{"compound": "Gd2Ni2Cu", "space_group": "Immm", "method": "r²SCAN", "permittivity at 633 nm (ε1)": -1.3, "permittivity at 633 nm (ε2)": 21}
{"compound": "TiIrTe4", "space_group": "P2/m", "method": "r2SCAN+rVV10", "reflectance (450 nm) [%]": 42, "reflectance (550 nm) [%]": 42, "reflectance (633 nm) [%]": 44, "reflectance (650 nm) [%]": 43}
{"compound": "KCOF3", "space_group": "P21/c", "method": "r²SCAN", "computed band gap [eV]": 7.46}
{"compound": "Ta3Mo2", "space_group": "I4/mmm", "method": "r²SCAN", "permittivity at 633 nm (ε1)": 1.2, "permittivity at 633 nm (ε2)": 25}
{"compound": "Sr2YPt4Ga3", "space_group": "P-4m2", "method": "r²SCAN", "interband ε2 (3 eV)": 8.3, "interband ε2 (5 eV)": 6.5}
{"compound": "Co2UN2", "space_group": "I41/amd", "method": "r²SCAN", "remark": "the magnetic order is undecided", "largest atomic moment [μB]": 1.68, "magnetisation [T]": 0.38, "size of the spin polarisation at Fermi level [%]": 95, "lead of parallel spins over the best other order [meV per magnetic atom]": -2}
{"compound": "amorphous Si34.4Sr3.8O40.2N21.6", "method": "HSE06", "remark": "a learned potential made the glass", "computed gap with tail states [eV]": 4.471}
{"compound": "Ag2TeSe3 (0 0 1)", "space_group": "Cc", "system": "terminated by half a plane of Se over Se", "method": "r2SCAN+rVV10", "work function [eV]": 5.48}